Simulation summary

LaRhAs (space group I4_1md), under biaxial strain of -0.75% in the (001) plane
functional: rVV10
density of states within about 0.2 eV of the Fermi energy: 0.568 states/eV per atom

LaTeF (space group P6_3/mmc), valence-band holes
functional: HSE06 + spin-orbit coupling
Seebeck coefficient at 600 K and a carrier concentration of 1e+18 cm⁻³: 504 uV/K
Seebeck coefficient at 600 K and a carrier concentration of 1e+19 cm⁻³: 311 uV/K
Seebeck coefficient at 600 K and a carrier concentration of 1e+20 cm⁻³: 150 uV/K
Seebeck coefficient at 600 K and a carrier concentration of 1e+21 cm⁻³: 72 uV/K

CeNiAs(0001) surface (space group P-6m2), half a plane of Ce termination above NiAs
functional: r2SCAN meta-GGA
Ce magnetic moment (topmost sites, within atomic spheres): 1.05 μB

Ag8TeF6 (space group R-3)
functional: DFT (PBEsol)
lowest optical-branch frequency at the BZ center (negative for an imaginary mode): -32.44 cm-1

AgAuF4 (space group I4/mcm)
functional: r2SCAN meta-GGA
elastic shear modulus: 15.5 GPa
tensile modulus: 42.3 GPa
Poisson's ratio (μ): 0.36
mass density: 7.17 g/cm³
K: 51.6 GPa
universal elastic anisotropy index: 0.28

Cr2ZrO8 (space group Pmn2_1)
functional: r2SCAN meta-GGA
B/G: 1.80
speed of longitudinal sound waves: 4.18 km/s
shear wave velocity: 2.36 km/s
Debye sound velocity v_D: 2.63 km/s
T_D: 302 K
theoretical minimum κ_L: 0.74 W m⁻¹ K⁻¹

LiScPtIn (space group F-43m)
functional: r2SCAN meta-GGA
unscreened free-carrier plasma energy ħω_p: 4.25 eV
lowest plasmon energy: 1.27 eV
spectral width of the transmission window above the plasmon: 0.00 eV
α_s (opaque sample): 53 %
daylight transmittance of a 10 nm film: 22 %
mean imaginary dielectric constant ε₂ due to interband transitions at wavelengths of 800 to 2500 nm: 4.6

HgBi2 (space group P-3m1)
functional: r²SCAN+rVV10
formation energy from the elements: 0.1 eV per atom

Ca7Cd4Sb4Te5(0001) surface (space group P-3m1)
functional: r²SCAN+rVV10
γ_surf: 0.6 J/m²

Mg14ZnCrO16 (space group Pmmm)
functional: r²SCAN+U and HSE06
highest infrared-active longitudinal optical mode frequency: 718 cm-1

HfZnAl4 (space group Cmmm)
functional: r2SCAN meta-GGA
K_0: 104 GPa

amorphous Ge38S53.3Te8.7
functional: HSE06 hybrid DFT
remark: a learned potential made the glass
calculated E_gap (excl. tail states): 2.274 eV

TaNbCrFe (space group F-43m)
functional: r2SCAN meta-GGA
bare plasma frequency ω_pl: 3.56 eV
rms Fermi velocity ⟨v_F²⟩^(1/2): 4.30 ×10⁵ m/s
interconnect figure of merit ρλ: 18.4 ×10⁻¹⁶ Ω m²

KMg4Sb3 (space group R-3m), under biaxial strain of +3% in the (0001) plane
functional: optB88-vdW
remark: without LO-TO splitting
maximum zone-center phonon frequency (no LO-TO splitting): 295 cm-1

YIrSb (space group Pnma), 121Sb nuclear gamma resonance (NGR) spectrum
functional: r2SCAN meta-GGA
δ(Sb) relative to InSb: 2.43 mm/s
Sb quadrupole interaction eQV_zz: -2.97 mm/s
electric field gradient (EFG) V_zz at antimony nuclei: 6.78 ×10²¹ V/m²
asymmetry parameter of the electric field gradient at Sb: 0.31

Zn4SSeTe2 (space group Cm)
functional: r2SCAN meta-GGA
calculated direct gap E_g,dir: 0.909 eV

Cu2CoF6 (space group C2/m)
functional: r²SCAN+U
per-atom electron population of the occupied Cu(3d) states: 9.1
occupied Cu 3d band center relative to the valence band maximum: -3.08 eV
per-atom electron population of the occupied Co(3d) states: 7.1
occupied Co 3d band center relative to the valence band maximum: -2.15 eV
per-atom electron population of the occupied F(2p) states: 5.7
occupied F 2p band center relative to the valence band maximum: -3.48 eV

zinc-blende ZnS, Rh-on-Zn substitution, dopant: Rh, 3.7%
functional: DFT-LDA
total spin magnetic moment of the cell: 3 μB
maximum atom-resolved spin moment: 1.732 μB

YFeRuB2 (space group I-4m2)
functional: r²SCAN + spin-orbit coupling
orbital contribution to the Y magnetic moment with spins oriented along the c axis: -0.001 μB
orbital contribution to the Fe magnetic moment with spins oriented along the c axis: 0.053 μB
orbital contribution to the Ru magnetic moment with spins oriented along the c axis: 0.010 μB
μ_orb of Fe (spins ∥ a): 0.052 μB
μ_orb of Ru (spins ∥ a): 0.013 μB

Na2WF7 (space group C2/c)
functional: r²SCAN+U
average spin moment m_s per W site including the moments it induces: 1 μB

brannerite-type ZnV2O6, Ni-on-Zn substitution
functional: HSE06 hybrid DFT
E_ZPL (hole capture, initial charge -1): 3.07 eV
reorganisation energy λ for hole capture by a centre of charge -1: 0.89 eV
mean energy of the phonons coupled to hole capture by a centre of charge -1: 84 meV
lower-bound Huang-Rhys factor for capture of a hole by the defect with charge -1: 10.6
classical barrier ΔE_b for non-radiative hole capture in the -1 charge state: 1.34 eV
PL peak position for radiative hole capture by the -1 charge state: 2.18 eV

Mg2Mn3CrS8 (space group C2/m)
functional: r2SCAN meta-GGA
average Bader volume of Mg: 6.4 Å³
average Bader volume of Mn: 10.1 Å³
average Bader volume of Cr: 9.8 Å³
average Bader volume of S: 26.9 Å³

SrCaCu2F8 (space group I-4)
functional: r²SCAN+U
electric field gradient (EFG) V_zz at strontium nuclei: 1.10 ×10²¹ V/m²
asymmetry parameter of the electric field gradient at Sr: 0.00
absolute value of eQV_zz/h at the strontium nucleus: 8.11 MHz
frequency of the uppermost Sr NQR line: 1.35 MHz
electric field gradient (EFG) V_zz at calcium nuclei: 0.36 ×10²¹ V/m²
asymmetry parameter of the electric field gradient at Ca: 0.00

orthorhombic perovskite YCoO3, Co-on-Y antisite
functional: r²SCAN with HSE06 band edges
remark: further charges may be stable
transition level ε(0/-1) measured from the VBM: 2.11 eV
transition level ε(0/-1) measured down from the CBM: 1.06 eV

ScTi2 (space group Cmcm), (110) surface, ending in Ti over Sc
functional: r2SCAN meta-GGA
γ_surf: 1.6 J/m²

Ca2Cu3Ga4Si (space group P-4m2)
functional: r2SCAN meta-GGA
average Bader volume of Ca: 13.7 Å³
average Bader volume of Cu: 17.4 Å³
average Bader volume of Ga: 18.7 Å³
average Bader volume of Si: 20.4 Å³

CdPuO4(OH)2 (space group P1)
functional: r²SCAN shifted to the HSE06 gap + spin-orbit coupling
refractive index in the long-wavelength limit: 2.09
electronic contribution to the dielectric constant: 4.35
refractive index n (λ = 589 nm): 2.26
Δn(λ → ∞): 0.384
refractive-index anisotropy at 589 nm: 0.514
direct optical absorption onset E_onset at 1 μm⁻¹: 2.39 eV

full-Heusler Ru2TiGe
functional: r2SCAN meta-GGA
Raman shift of the strongest line: 248 cm-1

Pb15TiO17 (space group I4mm)
functional: r2SCAN meta-GGA
cell volume per atom: 20 A^3/atom

MoFe3 (space group Fm-3m)
functional: r2SCAN meta-GGA
absorption cross section per particle volume (C_abs/V) for a small sphere immersed in water, 400 to 700 nm: 9.0 μm²/μm³
absorption cross section per particle volume (C_abs/V) for a small sphere immersed in water, 700 to 1350 nm: 4.1 μm²/μm³

MgAu3B (space group Amm2)
functional: SCAN
remark: doubtful: it includes the strain energy of another functional's geometry
formation energy from the elements: 0.0 eV per atom

Ag2WSe4 (space group I-42m)
functional: r²SCAN+rVV10 and r²SCAN
effective e_33 along the optimum direction: 0.05 C/m2
max. longitudinal piezo coefficient d: 1.7 pC/N
maximum shear piezoelectric response d_shear: 4.4 pC/N
absolute hydrostatic piezoelectric constant d_h: 0.0 pC/N
highest longitudinal piezoelectric coefficient g: 26.6 mV m/N
maximum k_t²: 0.1 %